Simulation summary

We ran HSE06+D3 on CdCa2As2 (Cmc21, No. 36) and found that its conventional cell volume (20 atoms) is 475.2 Å³. We ran GGA-PBE on HfTiCN (P4/mmm, No. 123) and found that its conventional cell volume is 44.74 Å³ and its number of formula units Z is 1. We ran PET-MAD-S 1.6+D3(BJ) (machine-learned potential) on SbP (P21, No. 4) (remark: doubtful: it relaxed to a cell whose proportions differ from the given one's by over 8%) and found that its conventional cell volume (Z = 2) is 98.93 Å³ and its volume per atom is 24.73 Å³. When RuY3O7 (C2221, No. 20) is calculated with r²SCAN, the conventional cell volume (Z = 4) is 568.0 Å³. We ran GGA-PBEsol on NbTiO4 (P-4m2, No. 115) and found that its conventional cell volume (6 atoms) is 60.33 Å³ and its volume per atom is 10.05 Å³. We ran PET-OMat-S (machine-learned potential) on NiCu2Al3 (P4/mmm) and found that its conventional cell volume is 76.58 Å³, its number of formula units Z is 1 and its volume per atom is 12.76 Å³. When NiW2Fe2 (Cmmm, No. 65) is calculated with r²SCAN, the conventional cell volume is 249.0 Å³ and the number of formula units Z is 4. We ran r²SCAN on Rh2CoCuAl4 (R-3m) and found that its conventional cell volume (hexagonal axes, 24 atoms) is 306.2 Å³. We ran r²SCAN on SnCr2BaS5 (P-1, No. 2) and found that its conventional cell volume is 1774 Å³ and its number of atoms in the cell is 72. When MnRaF6 (R-3m, No. 166) is calculated with r2SCAN+U, the conventional cell volume (hexagonal axes) is 350.2 Å³ and the number of atoms in the cell is 24. We ran HSE on Li5TiP3 (Imm2) and found that its conventional cell volume (Z = 2) is 297.9 Å³. We ran rigid-ion Morse (force field) on NiO (R-3m) and found that its conventional cell volume (hexagonal axes, 6 atoms) is 55.16 Å³.